DFT results

Within r²SCAN+rVV10, Bi2Cl7Cs (Cmmm, #65) is found to have an unsigned quadrupole coupling constant (QCC) of Bi of 113 MHz and a highest nuclear quadrupole resonance frequency of bismuth of 17.7 MHz.

Within r2SCAN, Ir2Mg3RuSn3 (P-62m, #189) is found to have an unsigned quadrupole coupling constant (QCC) of Ru of 103 MHz, a highest nuclear quadrupole resonance frequency of ruthenium of 31.0 MHz, an EFG Vzz (Sn) of 13.8 ×10²¹ V/m² and a (Vxx − Vyy)/Vzz at the Sn site of 0.90.

Mn3Ta2V (P4/mmm, #123) was studied in r2SCAN, where its unsigned quadrupole coupling constant (QCC) of V equals 1.45 MHz and its highest nuclear quadrupole resonance frequency of vanadium equals 0.310 MHz.

GaMgMn (P21/m, #11) was studied in r2SCAN, where its unsigned quadrupole coupling constant (QCC) of Mn equals 18.4 MHz, its highest nuclear quadrupole resonance frequency of manganese equals 5.24 MHz, its EFG Vzz (Ga) equals 8.91 ×10²¹ V/m², its (Vxx − Vyy)/Vzz at the Ga site equals 0.19, its unsigned quadrupole coupling constant (QCC) of Ga equals 36.8 MHz and its highest nuclear quadrupole resonance frequency of gallium equals 18.5 MHz.